Q: What does PET-MAD-S 1.6+D3(BJ) (machine-learned potential) give for CaMoN2 (space group P63/mmc)?
A: The volume of the unit cell is 88.95 Å³ and the number of atoms in the cell is 8.

Q: What does DFT-PBEsol give for Ag4TeSe5 (space group I4/m)?
A: The volume of the unit cell is 418.1 Å³ and the number of formula units Z is 2.